Ni₇Pt (space group P-6m2, no. 187), +1.5% [11-20] uniaxial strain by PBEsol → volume per atom 11.2 Å^3/atom